{"compound": "hexagonal Sc2HfGa6", "space_group": "P6/mmm, no. 191", "method": "r2SCAN", "L*": 77, "a* value": 1, "color parameter b*": -2, "C* (CIELAB color)": 2}
{"compound": "rhombohedral PbAlBHfSe6", "space_group": "R3, no. 146", "method": "HSE06", "CBM effective mass [m_0]": 0.37}
{"compound": "tetragonal Sr3Sc2O6", "space_group": "I4/mmm, no. 139", "system": "V_Sr× center, site 4e at 0 0 0.18, Sr-rich", "method": "r2SCAN", "formation energy before geometry optimization [eV]": 9.54}
{"compound": "tetragonal ZrAl2Si", "space_group": "I-4m2, no. 119", "method": "r2SCAN", "elastic constant C11 [GPa]": 218, "elastic constant C12 [GPa]": 88.5, "elastic constant C13 [GPa]": 46.9, "elastic constant C33 [GPa]": 250, "elastic constant C44 [GPa]": 86.4, "elastic constant C66 [GPa]": 124}
{"compound": "tetragonal Sr4BiSbO", "space_group": "I4mm, no. 107", "method": "r2SCAN+rVV10 and r2SCAN", "remark": "signs depend on the cell's orientation", "e15 component of the piezoelectric stress tensor [C/m²]": 0.01, "e31 component of the piezoelectric stress tensor [C/m²]": -0.07, "e33 component of the piezoelectric stress tensor [C/m²]": 1.18}
{"compound": "tetragonal BaCa2LaPd", "space_group": "P4/mmm, no. 123", "method": "r2SCAN", "reflectance (λ = 450 nm) [%]": 48, "reflectance (λ = 550 nm) [%]": 57, "reflectance (λ = 633 nm) [%]": 55, "reflectance (λ = 650 nm) [%]": 54}
{"compound": "amorphous Si42.86N57.14", "system": "Cu_Si center, mean over sites, Fermi level at the valence band's top, against fcc Cu and Si", "method": "r2SCAN", "remark": "the same calculation in HSE06 failed its lab check in oxides; a learned potential made the glass", "defect formation energy E_f in the 0 charge state [eV]": 5.96, "defect formation energy E_f in the -1 charge state [eV]": 6.38, "defect formation energy E_f in the -2 charge state [eV]": 7.61, "defect formation energy E_f in the -3 charge state [eV]": 9.97}
{"compound": "triclinic NiTiO3", "space_group": "P1, no. 1", "method": "r2SCAN+U", "elastic constant C11 [GPa]": 300, "elastic constant C12 [GPa]": 137, "elastic constant C13 [GPa]": 130, "elastic constant C22 [GPa]": 330, "elastic constant C23 [GPa]": 153, "elastic constant C33 [GPa]": 340}